We ran r²SCAN on tetragonal diplatinum silicide and found that its largest phonon frequency in the Brillouin zone is 437 cm^-1, its arithmetic mean of the phonon frequencies is 190 cm^-1, its θD (from mean phonon frequency) is 365 K, its widest gap in the phonon density of states is 117 cm^-1, its zero-point energy (ZPE) is 35.4 meV per atom and its constant-volume specific heat capacity at 298 K is 0.164 kJ/(kg K).
We ran r²SCAN on monoclinic Ca2Mg(BO3)2 (#12) and found that its elastic tensor component C46 is 26.6 GPa.
We ran PET-OMat-S+D3(BJ) (machine-learned potential) on monoclinic Al3PAsSb (#8) (strained +6.75% in shear between [010] and [001]) and found that its lowest q = 0 optical phonon frequency ν_opt (minus sign if imaginary) is 43.24 cm^-1.
We ran r2SCAN+rVV10 on triclinic Mg2In4Bi3 (#2) and found that its In 5s partial density of states at the Fermi level per eV per In atom is 0.11, its In 5p partial density of states at the Fermi level per eV per In atom is 0.33, its Bi 6s partial density of states at the Fermi level per eV per Bi atom is 0.032 and its Bi 6p partial density of states at the Fermi level per eV per Bi atom is 0.46.